DFT-r2SCAN run on orthorhombic AgPtGaO4 in Imma, no. 74 finished: distance to the next valence band = 0.17 eV
DFT-r2SCAN run on hexagonal TiNiGa in P63/mmc, no. 194 finished: unscreened plasma energy of free electrons = 3.40 eV, least unscreened plasma energy over polarisations = 3.21 eV, lowest plasmon = 16.99 eV, sunlight absorbed by an opaque piece = 44 %, daylight through a 10 nm film = 25 %, width of hyperbolic range = 0.00 eV
HSE06+SOC run on In0.375Al0.625Sb/AlSb on In0.3125Ga0.6875Sb(001) finished: electron barrier from the first layer into the second = -0.027 eV, hole barrier from the first layer into the second = 0.179 eV, calculated first layer's gap = 1.256 eV, calculated second layer's gap = 1.408 eV
SevenNet-l3i5 (machine-learned potential) run on W3Si5C8 in P3m1 finished: lowest optical phonon at the zone centre (negative if imaginary) = 37.36 cm⁻¹
DFT-r2SCAN run on hexagonal AuTaS2 in P63/mmc, no. 194 finished: plasma frequency = 1.20 eV, rms Fermi velocity = 3.25 ×10⁵ m/s, resistivity times mean free path = 119 ×10⁻¹⁶ Ω m², lowest plasma frequency = 1.16 eV, highest plasma frequency = 1.22 eV, resistivity times mean free path along best axis = 105 ×10⁻¹⁶ Ω m²
r²SCAN with HSE06 band edges run on CdSiAsP in Cc, In on Cd's site, in the growth that favours it most finished: formation energy with Fermi level in mid gap = 0.38 eV
HSE06+SOC run on ZnSb2F12 in P-1, electrons finished: highest power factor over relaxation time (300 K) = 3.4 ×10¹⁰ W/(m K² s), highest power factor over relaxation time (600 K) = 9.2 ×10¹⁰ W/(m K² s), highest power factor over relaxation time (900 K) = 16 ×10¹⁰ W/(m K² s)
DFT-r2SCAN run on tetragonal ordered IrIn0.5Al0.5 in P4/mmm, no. 123 finished: nearest neighbours (Ir–Al) = 2.59 Å, nearest neighbours (Ir–In) = 2.83 Å
DFT-HSE06 run on Hg2CuTi-type Mn2CuSi (remark: doubtful: it includes the strain energy of another functional's geometry) finished: energy of formation = 0.2 eV/atom
DFT-r2SCAN run on cubic BiRhSe in P213, no. 198, small electron polaron (remark: no self-trapped carrier was found) finished: trapping energy = 0.00 eV
Eliashberg theory (on r²SCAN's linear response, with PBEsol's spin-orbit correction) run on tetragonal Hf2Nb3Cu2 in I4/mmm, no. 139, spin-orbit: if heavy finished: superconducting temperature by isotropic Eliashberg theory in r2SCAN, with any correction for spin-orbit coupling = 7.0 K, superconducting temperature by anisotropic Eliashberg theory in r2SCAN, with any correction for spin-orbit coupling = 7.7 K, electron-phonon coupling λ = 0.89, logarithmic mean energy of the phonons that couple in r2SCAN, with any correction for spin-orbit coupling = 13.2 meV, Sommerfeld coefficient γ in r2SCAN, with any correction for spin-orbit coupling = 24.36 mJ/(mol K²), London penetration depth without defects in r2SCAN, with any correction for spin-orbit coupling = 55 nm
the study of adsorption in HSE06+D4 (starting from r²SCAN's structures) run on tetragonal CaRu4B4(110) in P42/n, no. 86 finished: adsorption energy of H by HSE06+D4 = -0.96 eV
r²SCAN+rVV10 shifted to the HSE06 gap run on rhombohedral AcAgSeS in R-3m, no. 166 finished: refractive index at 589 nm (across c) = 2.81, refractive index at 589 nm (along c) = 2.71
HSE06+D3 run on ZrMo2O8 in P-3m1 finished: lattice constant a = 5.864 Å, density = 3.777 g/cm³, mean distance to the nearest neighbour = 1.771 Å, mean distance from Mo to its 4 nearest neighbours = 1.754 Å; vs measured: ZrMo2O8 (phase not stated): density 3.9 g/cm³
r²SCAN+U run on orthorhombic NiFeO(PO4) in Pnma, no. 62 finished: net moment = 0.0 μB/atom
DFT-r2SCAN run on orthorhombic Ru5ZnAl6 in Immm, no. 71 finished: elastic constant (C11) = 367 GPa, elastic constant (C12) = 118 GPa, elastic constant (C13) = 110 GPa, elastic constant (C22) = 303 GPa, elastic constant (C23) = 152 GPa, elastic constant (C33) = 351 GPa
r²SCAN+rVV10 run on P4mm BaTiO3(100) on Fd-3m ZnCr2O4(100) finished: shortest distance across = 1.84 Å, interface dipole = 0.07 eV
DFT-r2SCAN run on Sc3Ti4 in P63/m finished: shear modulus = 36.0 GPa, Young's modulus = 93.0 GPa, Poisson ratio = 0.29, density = 3.82 g/cm³, hydrostatic bulk modulus = 74.9 GPa, universal anisotropy index = 0.10
DFT-PBEsol run on orthorhombic Ca2PtAu in Amm2, no. 38, uniaxial strain ε = +1.2% along [100] finished: density of states within about 0.2 eV of the Fermi level = 0.351 states/eV per atom, mean Fermi velocity = 6.777 10⁵ m/s, energy relative to the unstrained cell = 0.522 meV/atom, uniaxial stress, positive in tension = 0.690 GPa
r²SCAN+rVV10 run on rhombohedral Ba3Bi2Te2S4 in R-3m, no. 166 finished: highest phonon frequency = 266 cm-1, highest longitudinal phonon frequency at gamma = 266 cm-1, mean phonon frequency = 118 cm-1, Debye temperature of the mean phonon frequency = 226 K, widest phonon gap = 0 cm-1, zero point energy = 21.9 meV/atom
r²SCAN+rVV10 with HSE06 band edges run on tetragonal In2AlAs3 in I-4m2, no. 119, Cr(In), at the allowed chemical potentials that minimize its formation energy finished: formation energy with Fermi level in mid gap = 1.31 eV
DFT-r2SCAN run on orthorhombic Cu3SF2 in Imm2, no. 44 finished: daylight through a 10 nm film = 66 %, width of hyperbolic range = 0.85 eV, mean interband ε2 from 800 to 2500 nm = 4.4
r²SCAN+rVV10 run on Ti3AlN(100) (Pm-3m) with a Mo2N(001) (I41/amd) overlayer finished: work of separation = 4.29 J/m², shortest distance across = 2.02 Å, contact potential = 0.00434 eV
r²SCAN+rVV10 run on orthorhombic FrAgThTe3 in Cmcm, no. 63 finished: field gradient Vzz (Fr) = 9.43 ×10²¹ V/m², field gradient's asymmetry (Fr) = 0.32, field gradient Vzz (Ag) = -1.32 ×10²¹ V/m², field gradient's asymmetry (Ag) = 0.52, field gradient Vzz (Th) = 8.19 ×10²¹ V/m², field gradient's asymmetry (Th) = 0.17